DFT results

Compound  Space group  Theory  Result
orthorhombic Hf₂Cu₂Ga₃  Cmcm  DFT-r2SCAN  zz component of the Cu electric-field-gradient tensor in its principal axis system -1.49 ×10²¹ V/m²; quadrupole asymmetry parameter for copper 0.34; unsigned quadrupole coupling constant (QCC) of Cu 7.95 MHz; highest-frequency Cu NQR line 4.05 MHz
orthorhombic V₃WIr₄  Cmmm  DFT-r2SCAN  zz component of the W electric-field-gradient tensor in its principal axis system -6.28 ×10²¹ V/m²
monoclinic SrYAgSe₃  C2/m  r2SCAN+rVV10  zz component of the Y electric-field-gradient tensor in its principal axis system 1.32 ×10²¹ V/m²; quadrupole asymmetry parameter for yttrium 0.20
rhombohedral Na₄LiCe₃Se₈  R3̄m  r2SCAN+rVV10  zz component of the Li electric-field-gradient tensor in its principal axis system 0.02 ×10²¹ V/m²